{"formula": "Mn3ScO6", "sg": "P-1", "xc": "r2SCAN meta-GGA", "cell volume (40 atoms) [Å³]": 433.6, "volume per atom [Å³]": 10.84}
{"formula": "Ni2Au3CuSn6", "sg": "P-31c", "xc": "PET-MAD-S 1.6 (machine-learned potential)", "cell volume [Å³]": 478.0, "number of atoms in the cell": 24, "volume per atom [Å³]": 19.92}
{"formula": "orthorhombic Ga3NAs2", "sg": "Imm2", "xc": "r2SCAN meta-GGA", "cell volume (Z = 2) [Å³]": 220.2}
{"formula": "Hf2TaCo9", "sg": "R-3m", "xc": "DFT (PBEsol)", "cell volume (hexagonal axes) [Å³]": 435.4, "number of atoms in the cell": 36}
{"formula": "tetragonal ordered Sr0.5Ca0.5CuSb2", "sg": "P4mm", "xc": "r2SCAN+rVV10", "cell volume [Å³]": 197.8, "number of atoms in the cell": 8}
{"formula": "tetragonal MgNa2SiS4", "sg": "I-42m", "xc": "MACE-MPA-0 (machine-learned potential)", "cell volume [Å³]": 330.6, "number of formula units Z": 2}
{"formula": "rhombohedral Zr4CN3", "sg": "R-3m", "xc": "DFT (PBEsol)", "cell volume (hexagonal axes) [Å³]": 289.0, "number of formula units Z": 3}
{"formula": "monoclinic SnBa2Te3", "sg": "C2/c", "xc": "DFT (PBEsol)", "cell volume (Z = 4) [Å³]": 933.2}
{"formula": "tetragonal VHf3CN2", "sg": "I4mm", "xc": "DFT (PBEsol)", "cell volume [Å³]": 175.0, "number of formula units Z": 2}
{"formula": "trigonal Si2GeSn", "sg": "P3m1", "xc": "PET-OMAD-S (machine-learned potential)", "cell volume [Å³]": 191.8, "number of formula units Z": 2}
{"formula": "B2 TiAl", "sg": "Pm-3m", "xc": "EAM (force field)", "cell volume [Å³]": 35.90, "number of atoms in the cell": 2}
{"formula": "cubic Ni7O8", "sg": "Fm-3m", "xc": "r2SCAN+U", "cell volume (Z = 4) [Å³]": 571.2}